A nitrogen substitutional on oxygen in cubic In2O3 was studied in r²SCAN with HSE06 band edges, where its E_ZPL (hole capture, initial charge -1) equals 2.01 eV, its d_FC (hole capture, initial charge state -1) equals 0.76 eV, its mean phonon energy E_ph for capture of a hole by the -1 charge state equals 44 meV, its lower bound on the Huang–Rhys factor S for hole capture in charge state -1 equals 17.1, its classical hole capture barrier (q = -1) equals 0.51 eV and its free-to-bound emission peak (radiative hole capture, initial q = -1) equals 1.25 eV.

Within r²SCAN+U, BaNiMo2O8 (R-3, #148) is found to have an electron DOS mass m_de of 11 mₑ, an effective conduction band density of states (300 K) of 9.6e+20 cm^-3, an E(next same-spin CB) − E(lowest CB) of 0.03 eV, an opposite-spin CB edge relative to the overall CB minimum of 0.21 eV, a valence-band hole effective mass of 5.6 mₑ and a hole DOS mass m_dh of 6.2 mₑ.

Within TM, Y6Ga2O (Fm-3m, #225) is found to have a formation energy of -0.9 eV/atom.

Within r²SCAN, La6PtAg5 (Cmmm) is found to have an electron occupation of the 5d subshell per lanthanum atom of 2.2, an occupied La 5d band center relative to the Fermi level of -1.89 eV, an electron occupation of the 4f subshell per lanthanum atom of 0.2, an occupied La 4f band center relative to the Fermi level of -1.72 eV, an electron occupation of the 5d subshell per platinum atom of 8.9 and an occupied Pt 5d band center relative to the Fermi level of -3.43 eV.

Nb2P4O15 (P21) was studied in r²SCAN, where its E(VB) − E(VB−1) equals 0.00 eV.

RbS2AtO8 (C2/m) was studied in r²SCAN, where its d_NN(S–O) equals 1.44 Å, its d_NN(At–O) equals 2.22 Å and its d_NN(Rb–O) equals 2.87 Å.

Hole carriers in NH4BAsO4F (Cc, #9) was studied in r²SCAN + spin-orbit coupling (remark: The holes are so heavy that they may hop rather than move in bands, which the calculation assumes), where its Seebeck coefficient α for a doping density of 1e+18/cm³ at 900 K equals 906 μV K⁻¹, its Seebeck coefficient α for a doping density of 1e+19/cm³ at 900 K equals 708 μV K⁻¹, its Seebeck coefficient α for a doping density of 1e+20/cm³ at 900 K equals 510 μV K⁻¹ and its Seebeck coefficient α for a doping density of 1e+21/cm³ at 900 K equals 312 μV K⁻¹.

The (114) face of CuIn3P2Te2 (P-4m2, #115) (CuIn3P2Te2 termination above CuIn3P2Te2) was studied in r²SCAN+rVV10, where its change in distance of the outermost P atoms from the slab midplane on relaxation equals 0.14 Å and its change in distance of the outermost Cu atoms from the slab midplane on relaxation equals -0.53 Å.